At the r2SCAN+rVV10 with HSE06 band edges level, K_Ba in Ba₂CaAl₂P₄ in C2/m (in the growth that favours it most) shows a formation energy at the VBM for charge state +1 of 0.96 eV, a formation energy at the VBM for charge state 0 of 0.65 eV and a formation energy at the VBM for charge state -1 of 0.69 eV.

According to DFT-r2SCAN, Sr₆Ru₅O₁₈ in P3 has a maximum on-site magnetic moment of 1.34 μ_B, a spontaneous magnetization of 0.06 T and an E(lowest non-FM order) − E(FM) of -96 meV per magnetic atom.

At the DFT-r2SCAN level, niobia in P-1 shows a formation energy from the elements of -2.88 eV atom⁻¹. In the lab, Nb2O5 (phase not stated) shows a formation enthalpy of -462.96 kcal/mol (298 K).

At the r2SCAN+rVV10 level, C₁₄H₈O₂ in P2₁/c shows an energy spacing of the two uppermost valence bands of 0.00 eV.